Calculated properties

According to DFT-HSE06, Bi2Ti3(PO4)6 (R3) has a computed band gap of 4.1 eV.
According to DFT-r2SCAN, Ba3Ga2Si3 (Cmcm) has a wavelength (dip in reflectance) of 520 nm and a reflectance (dip in reflectance) of 39 %.
At the DFT-r2SCAN level, Y6Zn5In (Immm) shows an electrons per atom (filled shells, Y 4d) of 2.4, a band centre from the Fermi level (filled shells, Y 4d) of -1.75 eV, an electrons per atom (filled shells, Zn 3d) of 9.9, a band centre from the Fermi level (filled shells, Zn 3d) of -7.18 eV, an electrons per atom (filled shells, In 5s) of 1.2 and a band centre from the Fermi level (filled shells, In 5s) of -5.86 eV.
According to DFT-r2SCAN, Zr2TaIr3 (Immm) has a field gradient Vzz (Zr) of 1.74 ×10²¹ V/m², a field gradient's asymmetry (Zr) of 0.86, a quadrupole coupling size (Zr) of 7.39 MHz, a highest NQR line (Zr) of 2.00 MHz and a field gradient Vzz (Ta) of 11.0 ×10²¹ V/m².
According to r²SCAN+rVV10, P-3m1 Ta2C(01-11) on Pm-3m Mg3NF3(100) has a shortest distance across of 2.06 Å and an interface dipole of 1.67 eV.
According to HSE06+SOC, n-type carriers in LiBaB3S6 (Cc) has a highest power factor over relaxation time (300 K) of 10 ×10¹⁰ W/(m K² s), a highest power factor over relaxation time (600 K) of 11 ×10¹⁰ W/(m K² s) and a highest power factor over relaxation time (900 K) of 9.7 ×10¹⁰ W/(m K² s).
At the r²SCAN shifted to the HSE06 gap level, TlCrPuO6 (P-31c) shows a computed onset above band gap of 0.08 eV, an onset of direct absorption at 10 per μm of 1.96 eV, a direct absorption at 589 nm of 22 per μm and an efficiency of an ideal solar cell 0.5 μm thick by direct absorption of 25.5 %.
At the DFT-r2SCAN level, Zr2TiAuN (P4/mmm) shows an interband ε2 (3 eV) of 11 and an interband ε2 (5 eV) of 6.9.
According to DFT-r2SCAN, the (101) surface plane of BaPt2S3 (P41212) (remark: may be polar) has a surface energy of 0.8 J/m2.
According to DFT-r2SCAN, Ti6Fe5Rh (Cmmm) has a states at the Fermi level per eV per atom of its element (Ti 3d) of 0.29, a states at the Fermi level per eV per atom of its element (Fe 3d) of 0.45 and a states at the Fermi level per eV per atom of its element (Rh 4d) of 0.21.
At the DFT-r2SCAN level, Zr2TiNi4P4 (Pm) shows an interband ε2 (3 eV) of 14 and an interband ε2 (5 eV) of 9.9.
At the DFT (LDA) level, Ta2TiO6 (Cm) (remark: doubtful: it includes the strain energy of another functional's geometry) shows an energy relative to the C2/m order with 67% unlike pairs of -20.01 meV/atom.
According to DFT-r2SCAN, VFe4Pd15 (P4/mmm) has a mean Bader charge (V) of 1.29 e, a mean Bader charge (Fe) of 0.84 e and a mean Bader charge (Pd) of -0.31 e.
According to DFT-r2SCAN, SrRhInSn (R3m) has a resistivity times mean free path along worst axis of 19.2 ×10⁻¹⁶ Ω m².
At the DFT-r2SCAN level, AgCuTlInTe4 (I-4) shows a lowest optical phonon at the zone centre (negative if imaginary) of 33.79 cm⁻¹.
According to MS0, Ga substituting for Si (9-fold site) in La5Si3O (Fmmm) (1 in 12) (remark: doubtful: it includes the strain energy of another functional's geometry) has a substitution energy of 0.2 eV.
At the r²SCAN with HSE06 band edges level, a Li dopant on a Mg site (LiMg) in Bi6MgO8(SO4)2 (C2) shows a zero phonon line (electron capture at charge 0) of 3.36 eV, a relaxation energy (electron capture at charge 0) of 1.05 eV, a mean phonon energy (electron capture at charge 0) of 45 meV, a lower bound on the Huang Rhys factor (electron capture at charge 0) of 23.5, a classical barrier to nonradiative capture (electron capture at charge 0) of 1.27 eV and an emission peak if radiative (electron capture at charge 0) of 2.31 eV.
According to DFT-HSE06, NaLi3Pa2Te6 (C2/m) has a computed least direct gap of 1.47 eV.
According to DFT-r2SCAN, Zn3Ir3Co2 (Pmmm) (1 + 1 superlattice) has a net magnetic moment of 0.7 μB/atom.
According to DFT-r2SCAN, Ba2In2Sn5 (P4/mmm) has a computed band gap of 0.0 eV.
At the DFT-r2SCAN level, CaMgAl4C4 (P2/m) shows a net magnetic moment of 0.0 μB/atom.
According to HISS, C34H20F4O2 (P-1) (remark: doubtful) has a hole mass (harmonic mean over directions) of 1.866 m_e.
At the DFT-PBEsol level, CdIn2SnO6 (R3) (ε_[1-100] = -1.5%, uniaxial) shows a lowest optical phonon at the zone centre (negative if imaginary) of 101.5 cm⁻¹.
At the DFT-r2SCAN level, Mg3RhGa2 (Immm) (+2% strain along the [100] axis, no transverse cell relaxation) shows a density of states within about 0.2 eV of the Fermi level of 0.432 states/eV per atom.